Calculated properties

hexagonal TaP (tantalum phosphide) (No. 187) by PBE => unit cell volume (2 atoms) 31.84 Å³, volume per atom 15.92 Å³